beta-O$_8$P$_2$Zn$_3$ (P2$_1$/c, #14) was studied in r2SCAN meta-GGA, where its hole mass (at 10° from a) equals 5.3 m_e, its hole mass (at 10° from the normal to the ab plane) equals 6.0 m_e and its hole mass (along b) equals 9.9 m_e. Within Boltzmann equation in PET-MAD, on a structure that the potential relaxed and DFT didn't, OsZnGe (I4mm) (temperature: 300) is found to have a mean lattice thermal conductivity at 300 K by the Boltzmann equation in a learned potential of 7.44 W/(m K), a lattice thermal conductivity in its best direction at 300 K by the Boltzmann equation in a learned potential of 7.52 W/(m K), a lattice thermal conductivity in its worst direction at 300 K by the Boltzmann equation in a learned potential of 7.40 W/(m K), a ratio of the best direction's lattice thermal conductivity to the worst's at 300 K by the Boltzmann equation in a learned potential of 1.02, a mean lattice thermal conductivity with one isotope of each element at 300 K by the Boltzmann equation in a learned potential of 7.76 W/(m K) and a mean width of the phonons, as a share of their frequency, at 300 K by the Boltzmann equation in a learned potential of 1.09 %. Within r2SCAN meta-GGA, Ca$_5$In$_6$ (Immm, #71) is found to have a calculated band gap of 0.00 eV. Within optPBE-vdW, Sn replacing Al (next to 1 C and 3 N) in Al$_6$C$_3$N$_2$ (R$\bar{3}$m, #166) (1-in-24 replacement) (remark: doubtful) is found to have a net spin moment of the cell of 0.157 μB and a largest spin moment on one atom of 0.005 μB.